First-principles data

FrRbAg2Te2 (space group P-3m1), +2.25% shear strain between [11-20] and [1-100]; HISS; lowest optical phonon frequency at Γ (imaginary shown as negative): 33.42 cm^-1
yttrium molybdenum nitride (YMoN₃) (space group #15), point defect Hf(Mo); r²SCAN, against HSE06's band edges; donor CTL below the CB minimum: 1.53 eV; acceptor transition level relative to the valence band maximum: 1.45 eV; deepest defect energy level (above the VBM or below the CBM, whichever is closer): 1.45 eV